Computed values

monoclinic V$_3$Mg$_2$O$_8$ in C2/m, no. 12, (100) facet, slab thickness = 4.9 Å by PBEsol+DMFT → largest lasting magnetic moment of any d shell in the paramagnetic regime 0.902 μ_B, maximum short-time (τ = 0) d-shell moment 1.564 μ_B, quasiparticle mass enhancement 1/Z 3.696
trigonal Cr$_2$In$_3$Br$_9$ in P3m1, no. 156 by r2SCAN+U+rVV10 → saturation magnetic polarisation J$_s$ 0.085 T
monoclinic NiPd$_5$Ge$_4$ in Pm, no. 6, -1.5% [100] uniaxial strain by hybrid DFT (HSE06) → DOS within ~0.2 eV of E$_F$ 0.145 states/eV per atom, strain-induced change in total energy 1.154 meV/atom, axial stress under uniaxial loading (tensile positive) -1.365 GPa
TaVO$_5$(010) (Pnma)/ZrSiO$_4$(100) (I4$_1$/amd) by r2SCAN+rVV10 with HSE06 band edges → valence band offset ΔE$_v$ (positive if lower in the substrate) -0.366 eV, conduction band offset ΔE$_c$ (positive if lower in the substrate) -3.36 eV
trigonal MoHf$_2$C$_3$ in P$\bar{3}$m1, no. 164 by DFT (r2SCAN) → second-order elastic constant C$_{11}$ 547 GPa, second-order elastic constant C$_{12}$ 142 GPa, second-order elastic constant C$_{13}$ 150 GPa, second-order elastic constant C$_{33}$ 545 GPa, second-order elastic constant C$_{44}$ 221 GPa, second-order elastic constant C$_{14}$ 23.6 GPa
orthorhombic InAg$_5$Mg$_2$ in Pbam, no. 55 by DFT (r2SCAN) → volume-specific absorption cross-section σ$_{abs}$/V of a small sphere in H₂O (400–700 nm) 15 μm²/μm³, volume-specific absorption cross-section σ$_{abs}$/V of a small sphere in H₂O (700–1350 nm) 2.6 μm²/μm³
orthorhombic Y$_4$BTe$_3$ in Cmmm, no. 65 by r2SCAN+rVV10 → imaginary part of the dielectric constant due to interband transitions at 0.5 eV 5.3, imaginary part of the dielectric constant due to interband transitions at 0.75 eV 3.4, imaginary part of the dielectric constant due to interband transitions at 1 eV 7.7, imaginary part of the dielectric constant due to interband transitions at 1.25 eV 11, imaginary part of the dielectric constant due to interband transitions at 1.5 eV 9.4, imaginary part of the dielectric constant due to interband transitions at 2 eV 5.8
monoclinic ordered Rb$_{0.5}$K$_{0.5}$PuCl$_4$ in P2/m, no. 10 by r2SCAN+rVV10 → volume 33.0 Å^3/atom
triclinic WYSrBaO$_6$ in P$\bar{1}$, no. 2 by r2SCAN+U → highest spin moment in any atom-centred sphere 0.43 μ_B
WMo3Se4S4 in P3m1 by r2SCAN+rVV10 → highest lattice vibrational frequency 462 1/cm, average phonon frequency ⟨ω⟩ 245 1/cm, T$_D$ derived from the average phonon frequency 469 K, largest phonon band gap 0 1/cm, zero-point energy 45.5 meV/atom, heat capacity per unit mass at constant volume and 298 K 0.287 J/g·K
hexagonal Rh$_3$Cr in P6$_3$/mmc, no. 194, (0001) facet, slab thickness = 8.4 Å by DFT-PBEsol → E$_{surf}$ 2.67 J/m2
CaGe3S4 in Cmcm, holes by r2SCAN with spin–orbit coupling (remark: The undoped crystal's own electrons and holes change the coefficient by 10 μV/K or more up to 10¹⁸ per cm³ at 900 K, and the second set's often at heavier doping and lower temperature too. Those values hang on the gap, and on giving electrons and holes the same relaxation time. r2SCAN usually makes a gap too narrow. HSE06 gives these bands a gap of 1.10 eV) → maximum PF/τ at room temperature 3.3 ×10¹⁰ W/(m K² s), maximum PF/τ at 600 K 14 ×10¹⁰ W/(m K² s), maximum PF/τ at 900 K 29 ×10¹⁰ W/(m K² s)
orthorhombic Sb$_4$Se$_3$ in Pnma, no. 62 by rVV10 → electron band mass 0.28 m0
tetragonal BiBa$_4$AsO in I4mm, no. 107, valence-band holes by HSE06 with spin–orbit coupling → maximum PF/τ at room temperature 3.1 ×10¹⁰ W/(m K² s), maximum PF/τ at 600 K 7.7 ×10¹⁰ W/(m K² s), maximum PF/τ at 900 K 12 ×10¹⁰ W/(m K² s)
NaLiInGaS4 in P1 by MACE-MPA-0 (machine-learned potential) → Voigt–Reuss–Hill shear modulus 11.70 GPa, aggregate Young's modulus Y (VRH) 31.04 GPa, highest phonon frequency at q = 0 for the cell used in the calculation 416.4 1/cm, energy relative to the ordered I$\bar{4}$ structure 74.72 meV/atom, isotropic Poisson ratio (VRH) 0.327, polycrystalline P-wave velocity 3.971 km s⁻¹
cubic Au$_4$YSb in F$\bar{4}$3m, no. 216 by DFT (r2SCAN) → density of electronic states at ε$_F$ 0.14 per eV per atom
orthorhombic Zn$_6$IrRh$_5$ in Cmmm, no. 65 by DFT (r2SCAN) → hyperbolic bandwidth 0.00 eV, mean ε2 over 800–2500 nm (interband only, no Drude term) 13
hexagonal PdBaNaH$_3$ in P6$_3$/mmc, no. 194 by DFT (r2SCAN) → energy offset between the first and second valence bands 0.50 eV
amorphous Si45B29N19H7 at 2.427 g/cm³ by r2SCAN+rVV10 (remark: a learned potential made the glass) → Young modulus 154 GPa, CN_avg 4.03, average bond length d$_{avg}$ 1.957 Å, formation energy per atom (E$_{form}$) -0.134 eV per atom, pressure 1.3 GPa
hexagonal K$_3$Ta$_3$O$_{12}$B$_2$ in P$\bar{6}$2m, no. 189 by DFT (r2SCAN) → ε$_∞$ 3.87, ionic contribution to the dielectric constant 37.2, n 1.97, birefringence 0.055, normal-incidence reflectance below the band gap 0.106, α$_{el}$ 30.6 Å³ per formula unit
tetragonal ordered K$_3$OI$_{0.5}$Br$_{0.5}$ in P4/mmm, no. 123 by r2SCAN+rVV10 → root-mean-square displacement of K along one axis at 0 K 0.071 Å, root-mean-square displacement of O along one axis at 0 K 0.068 Å, root-mean-square displacement of I along one axis at 0 K 0.050 Å, root-mean-square displacement of Br along one axis at 0 K 0.062 Å
orthorhombic Y$_3$Te$_4$ in Cmmm, no. 65 by Ziman's formula (on r2SCAN's electron-phonon coupling, with PBEsol's spin-orbit correction) → d ln ρ$_e$-ph/dT at room temperature (r2SCAN, SOC-corrected where applicable) 0.350 % per K
Cu3Au-type Cu$_3$Pt, -1.2% equibiaxial strain in (001) by hybrid DFT (HSE06) → volume 12.7 Å^3/atom
rhombohedral GaRhSr$_2$ in R3m, no. 160, (11$\bar{2}$0) facet, slab thickness = 6.4 Å by MACE-MPA-0 (machine-learned potential) → E$_{surf}$ 0.56 J/m2
c-Si, C$_{i}$-Ge$_{Si}$ by DFT (r2SCAN) → binding energy ((Ge$_{Si}$-C$_{i}$)$^{•}$ from Ge$_{Si}^{×}$ + C$_{i}^{•}$, positive if bound) 0.08 eV, binding energy ((Ge$_{Si}$-C$_{i}$)$^{×}$ from Ge$_{Si}^{×}$ + C$_{i}^{×}$, positive if bound) 0.08 eV, binding energy ((Ge$_{Si}$-C$_{i}$)′ from Ge$_{Si}^{×}$ + C$_{i}$′, positive if bound) 0.07 eV
orthorhombic In$_2$Au$_2$AgMgY$_3$ in Amm2, no. 38 by DFT (r2SCAN) → orbital-resolved DOS at E$_F$ for Y 4d (eV⁻¹ per Y atom) 0.78, orbital-resolved DOS at E$_F$ for Ag 4d (eV⁻¹ per Ag atom) 0.037, orbital-resolved DOS at E$_F$ for Au 5d (eV⁻¹ per Au atom) 0.062, orbital-resolved DOS at E$_F$ for In 5s (eV⁻¹ per In atom) 0.032, orbital-resolved DOS at E$_F$ for In 5p (eV⁻¹ per In atom) 0.42
monoclinic KNO$_2$ in Cm, no. 8 by DFT (r2SCAN) → electron band mass 10.00 m0
orthorhombic InNi$_2$Sc$_2$ in Cmmm, no. 65 by DFT (r2SCAN) → product of resistivity and electron mean free path along the least favourable axis 25.7 ×10⁻¹⁶ Ω m²
tetragonal GaMo$_4$Ge in P4/mmm, no. 123 by DFT (r2SCAN) → volume 15.2 Å^3/atom
orthorhombic FeZr$_2$Si$_2$ in Immm, no. 71 by DFT (r2SCAN) → product of resistivity and electron mean free path along the least favourable axis 22.2 ×10⁻¹⁶ Ω m²
Au2(SeO3)2(SeO4) in Cmc21, Co on Au's site by r2SCAN+rVV10 with HSE06 band edges → unpaired-electron count n$_{unp}$ at a net charge of +1 3, unpaired-electron count n$_{unp}$ at a net charge of 0 2, unpaired-electron count n$_{unp}$ at a net charge of -1 3
monoclinic GaTeS$_3$ in P2$_1$/c, no. 14 by r2SCAN+rVV10 → vibrational Helmholtz energy A$_{vib}$ at 50 K 36 meV/atom, vibrational Helmholtz energy A$_{vib}$ at 100 K 31 meV/atom, vibrational Helmholtz energy A$_{vib}$ at 200 K 11 meV/atom, vibrational Helmholtz energy A$_{vib}$ at 298 K -19 meV/atom, vibrational Helmholtz energy A$_{vib}$ at 600 K -152 meV/atom, vibrational Helmholtz energy A$_{vib}$ at 1000 K -388 meV/atom